First-principles data

r2SCAN meta-GGA gives Li1 Pb1 Rh1 Ti1 (F-43m) (uniaxially strained by -0.5% along [001]) a lowest optical phonon at the zone centre (negative if imaginary) of 161.7 cm⁻¹, a mean electronic relative permittivity of 21.18 and a long-wavelength refractive index (mean over directions) of 4.602.

r2SCAN meta-GGA gives Ru1 V14 W1 (Cmmm) a states at the Fermi level per eV per atom of its element (V 3d) of 1.17, a states at the Fermi level per eV per atom of its element (W 5d) of 0.45 and a states at the Fermi level per eV per atom of its element (Ru 4d) of 0.31.

HSE06+SOC gives hole transport in Mo1 N2 (P-6m2) a highest power factor over relaxation time (300 K) of 3.5 ×10¹⁰ W/(m K² s), a highest power factor over relaxation time (600 K) of 12 ×10¹⁰ W/(m K² s) and a highest power factor over relaxation time (900 K) of 26 ×10¹⁰ W/(m K² s).

HSE06 hybrid DFT predicts that a random solid solution of AgInS1.792Se0.208 (I-42d) has a calculated band gap of 1.41 eV.